Simulation summary

We ran MACE-MPA-0+D3(BJ) (machine-learned potential) on LaYO$_{3}$ (C2/m) and found that its conventional cell volume (Z = 4) is 299.0 Å³ and its volume per atom is 14.95 Å³.
We ran r2SCAN+SOC on Ti$_{3}$ZnIn$_{2}$ (P4/mmm) and found that its cell volume V is 106.1 Å³ and its number of formula units Z is 1.
We ran EAM (force field) on TiCu$_{2}$ (P6/mmm) and found that its volume of the unit cell (3 atoms) is 42.07 Å³.
We ran r2SCAN+rVV10 on Sr$_{4}$SnN$_{4}$ (P$\bar{1}$) and found that its conventional cell volume (Z = 2) is 343.8 Å³.
When FeB-type MnB (Pnma) is calculated with LAK, the volume of the unit cell (8 atoms) is 70.16 Å³ and the volume per atom is 8.770 Å³.
We ran TPSSh on In4AlGaAs4Sb2 (P1) and found that its cell volume (12 atoms) is 343.9 Å³.
We ran DFT (PBE) on CaCl$_{2}$ (Fm$\bar{3}$m) and found that its unit cell volume (Z = 4) is 302.3 Å³.
When Y$_{2}$Sc$_{4}$AlN$_{7}$ (R3m) is calculated with PET-OMat-S (machine-learned potential), the volume of the conventional unit cell (hexagonal axes, 42 atoms) is 503.1 Å³.
We ran r2SCAN meta-GGA on Mn$_{2}$Fe$_{2}$PdNi$_{5}$ (Pmmm) and found that its unit cell volume is 119.5 Å³, its number of formula units Z is 1 and its volume per atom is 11.95 Å³.
We ran MACE-MPA-0 (machine-learned potential) on CaZn$_{2}$Ge$_{2}$ (C2/m) (remark: doubtful) and found that its unit cell volume is 196.2 Å³, its number of formula units Z is 2 and its volume per atom is 19.62 Å³.
We ran DFT (PBEsol) on BaCaHf$_{2}$O$_{6}$ (Amm2) and found that its volume of the conventional unit cell is 278.2 Å³, its number of atoms in the cell is 20 and its volume per atom is 13.91 Å³.
We ran EAM (force field) on Fe$_{6}$Pd$_{5}$Ni (Immm) and found that its unit cell volume (Z = 2) is 314.2 Å³.
We ran r2SCAN+SOC on Ni2Si (P4/nmm) and found that its volume of the unit cell is 67.43 Å³ and its number of formula units Z is 2.
We ran r2SCAN meta-GGA on Ti$_{2}$NiB$_{3}$ (R$\bar{3}$m) and found that its unit cell volume (hexagonal axes) is 350.6 Å³, its number of atoms in the cell is 36 and its volume per atom is 9.740 Å³.
When BaNbP$_{2}$ (R$\bar{3}$m) is calculated with SCAN+rVV10, the volume of the conventional unit cell (hexagonal axes) is 267.5 Å³, the number of formula units Z is 3 and the volume per atom is 22.29 Å³.
When YRh2Zn3 (P6/mmm) is calculated with r2SCAN meta-GGA, the unit-cell volume is 98.97 Å³ and the number of atoms in the cell is 6.